Pm-3m PrCd(100) on Im-3m Na(110)
functional: r2SCAN+rVV10
ideal work of separation (W<sub>sep</sub>): 1.09 J/m2
shortest distance across the interface: 3.01 Å
contact potential difference (CPD): 1.07 eV

Ta4AlC3 in P63/mmc, Al and Ta on each other's sites, charge: 0
functional: r2SCAN
defect formation energy E<sub>form</sub> of a closely spaced antisite pair: 2.54 eV

Cs2CuVS4 in Fddd
functional: r2SCAN+rVV10
calculated E<sub>gap</sub>: 1.43 eV

cubic UPu<sub>3</sub>P<sub>4</sub> in Pm-3m
functional: r2SCAN
density of electronic states at ε<sub>F</sub>: 0.82 per eV per atom

monoclinic GaAl<sub>2</sub>Te<sub>3</sub> in C2/m
functional: r2SCAN+rVV10
effective mass of holes in the a direction: 0.44 m_e
hole effective mass along b: 1.2 m_e
hole effective mass m<sub>h</sub>* normal to the (001) plane: 2.6 m_e

hexagonal V<sub>2</sub>Au<sub>3</sub>Sb<sub>4</sub> in P6<sub>3</sub>/mmc
functional: r2SCAN
V 3d PDOS at E<sub>F</sub> (states/eV/V atom): 0.79
Au 5d PDOS at E<sub>F</sub> (states/eV/Au atom): 0.10
Sb 5s PDOS at E<sub>F</sub> (states/eV/Sb atom): 0.019
Sb 5p PDOS at E<sub>F</sub> (states/eV/Sb atom): 0.28

rhombohedral Y<sub>3</sub>Pd<sub>8</sub>Ag in R3m
functional: r2SCAN
calculated E<sub>gap</sub>: 0.00 eV

cubic ZrW in Fd-3m
functional: r2SCAN
density ρ: 11.39 g/cm^3
energy relative to the most stable decomposition products: 64 meV per atom
cohesive energy: 6.87 eV per atom
D(E<sub>F</sub>): 0.77 per eV per atom

cubic Sr<sub>6</sub>In<sub>2</sub>ON in Fm-3m
functional: r2SCAN+rVV10
zz component of the Sr electric-field-gradient tensor in its principal axis system: -12.7 ×10²¹ V/m²
Sr quadrupolar asymmetry parameter η<sub>Q</sub>: 0.03
absolute value of the nuclear quadrupole coupling constant of strontium: 93.9 MHz
position of the highest-frequency peak in the strontium NQR spectrum: 15.6 MHz
zz component of the In electric-field-gradient tensor in its principal axis system: 1.35 ×10²¹ V/m²
In quadrupolar asymmetry parameter η<sub>Q</sub>: 0.00

cubic NaBr(100) deposited on cubic C(100)
functional: r2SCAN+rVV10 with HSE06 band edges
band offset VBM(NaBr) − VBM(C): -0.0455 eV
band offset CBM(NaBr) − CBM(C): -0.0130 eV

hexagonal W<sub>2</sub>Se<sub>3</sub>S in P-6m2, absolute temperature 300 K
functional: r2SCAN+rVV10
median speed of the phonons responsible for heat conduction along the easiest heat-flow direction: 2.3 km/s
median lifetime of phonons carrying heat along the best-conducting direction: 62 ps

monoclinic CaAuO<sub>2</sub> in C2/m
functional: r2SCAN shifted to the HSE06 gap
long-wavelength index of refraction: 2.56
high-frequency relative permittivity: 6.57
589 nm refractive index: 2.94
long-wavelength Δn: 0.641
589 nm birefringence: 1.114
lowest photon energy with direct absorption coefficient α<sub>dir</sub> ≥ 1 μm⁻¹: 2.45 eV

rhombohedral Pt<sub>3</sub>B<sub>2</sub> in R-3c, (10-11) facet, outermost layer Pt, subsurface B
functional: r2SCAN
directionally averaged tensile surface stress: 2.1 N/m

MnAlTeO6 in C2/c
functional: r2SCAN+U
Θ<sub>CW</sub>: 64 K

SrPH in R3m
functional: r2SCAN shifted to the HSE06 gap
ordinary refractive index at 589 nm: 2.69
n<sub>c</sub>(589 nm): 2.54

monoclinic iron chromium sulfide in C2/m
functional: r2SCAN
hull distance: 30 meV per atom
cohesive energy: 4.25 eV per atom
density ρ: 4.06 g/cm^3
experiment: FeCr2S4 (daubréelite, Fd-3m): density 3.81 g/cm³ (measured density, natural mineral)

triclinic C<sub>14</sub>H<sub>16</sub>N<sub>6</sub>NiO<sub>4</sub>S<sub>2</sub> in P-1
functional: r2SCAN+rVV10
calculated direct band gap: 2.82 eV

Li2NiMnTi2O8 in C2/m
functional: r2SCAN+U
Ni 3d PDOS per atom integrated over occupied states: 8.2
mean energy of the filled nickel 3d states measured from the valence band edge: -2.54 eV
Mn 3d PDOS per atom integrated over occupied states: 4.8
mean energy of the filled manganese 3d states measured from the valence band edge: -4.46 eV
Ti 3d PDOS per atom integrated over occupied states: 1.9
mean energy of the filled titanium 3d states measured from the valence band edge: -4.05 eV

rhombohedral Sr<sub>3</sub>Ca<sub>3</sub>TiS<sub>8</sub> in R-3m, absolute temperature 300 K
functional: r2SCAN+rVV10
phonon thermal conductivity along the a axis: 3.5 W/m-K
phonon thermal conductivity along b: 3.5 W/m-K
κ<sub>lat</sub> (c axis): 4.7 W/m-K

Y3Al3Cr2O12 in Ia-3d
functional: r2SCAN+U
absolute value of the nuclear quadrupole coupling constant of oxygen: 2.05 MHz
position of the highest-frequency peak in the oxygen NQR spectrum: 0.561 MHz

orthorhombic Rh<sub>2</sub>AgZn<sub>3</sub> in Cmmm
functional: r2SCAN
interband ε<sub>2</sub> at 3 eV: 10
interband ε<sub>2</sub> at 5 eV: 6.5

trigonal Ca<sub>2</sub>Mg<sub>3</sub>ZnP<sub>4</sub> in P-3m1, (02-21) facet
functional: r2SCAN
valence band maximum below the vacuum level: 4.12 eV

trigonal CaZn<sub>2</sub>As<sub>2</sub> in P-3m1
functional: full matrix elements in PBEsol, on HSE06's bands
mobility of electrons from a full-matrix-element calculation: 210 cm²/Vs

rhombohedral AgSb<sub>2</sub>TeSe<sub>3</sub> in R-3m
functional: r2SCAN+rVV10
absorption cross section per unit volume of a small sphere in water from 400 to 700 nm: 6.6 μm²/μm³
absorption cross section per unit volume of a small sphere in water from 700 to 1350 nm: 1.7 μm²/μm³

PdPS in Pbcn, holes
functional: r2SCAN + SOC
remark: The undoped crystal's own electrons and holes change the coefficient by 10 μV/K or more up to 10¹⁹ per cm³ at 900 K, and the second set's often at heavier doping and lower temperature too. Those values, of which some even have their sign reversed, hang on the gap, and on giving electrons and holes the same relaxation time. r2SCAN usually makes a gap too narrow. HSE06 gives these bands a gap of 1.80 eV
thermopower S with 1e+18 carriers/cm³ at 600 K: 765 μV/K
thermopower S with 1e+19 carriers/cm³ at 600 K: 570 μV/K
thermopower S with 1e+20 carriers/cm³ at 600 K: 371 μV/K
thermopower S with 1e+21 carriers/cm³ at 600 K: 169 μV/K

tetragonal Ba<sub>2</sub>Pd<sub>3</sub>InSb<sub>4</sub> in P-4m2
functional: r2SCAN+rVV10
Ba 5p PDOS per atom integrated over occupied states: 6.0
DOS-weighted average of E − E<sub>F</sub> over occupied Ba 5p states: -13.78 eV
Pd 4d PDOS per atom integrated over occupied states: 9.4
DOS-weighted average of E − E<sub>F</sub> over occupied Pd 4d states: -3.12 eV
In 5s PDOS per atom integrated over occupied states: 1.2
DOS-weighted average of E − E<sub>F</sub> over occupied In 5s states: -6.28 eV

tetragonal YbFe<sub>4</sub>Al<sub>8</sub> in I4/mmm
functional: r2SCAN
net magnetization: 0.58 μB per atom

tetragonal ScAl<sub>2</sub>N<sub>3</sub> in I-4m2, uniaxial strain ε = -1% along [001]
functional: r2SCAN
calculated direct band gap: 2.907 eV

trigonal Ta<sub>2</sub>V<sub>4</sub>O<sub>9</sub> in P-3c1
functional: r2SCAN+U
density ρ: 7.08 g/cm^3
energy relative to the most stable decomposition products: 45 meV per atom

rhombohedral Si<sub>3</sub>Ge<sub>11</sub> in R3m
functional: r2SCAN
hole eff. mass (directional harmonic avg.): 0.103 m_e

RbLiCdO2 in C2/m
functional: HSE06
calculated E<sub>gap</sub>: 2.86 eV

tetragonal ThMn<sub>2</sub>Si<sub>2</sub> in I4/mmm
functional: r2SCAN
interband ε<sub>2</sub> at 3 eV: 13
interband ε<sub>2</sub> at 5 eV: 11